First-principles data

Within r²SCAN, orthorhombic Pt$_{2}$U (space group Cmcm) is found to have a conventional cell volume (12 atoms) of 236.2 Å³ and a volume per atom of 19.68 Å³. Within PBEsol, hexagonal ZrNbN$_{2}$ (space group P$\bar{6}$m2) is found to have a conventional cell volume of 44.20 Å³ and a number of atoms in the cell of 4. Within r²SCAN, monoclinic AlGa$_{2}$YO$_{6}$ (space group Cm) is found to have a conventional cell volume (Z = 2) of 230.8 Å³. cubic Ir$_{20}$Cr$_{3}$C$_{6}$ (space group Fm$\bar{3}$m) was studied in PBE, where its conventional cell volume (Z = 4) equals 1482 Å³.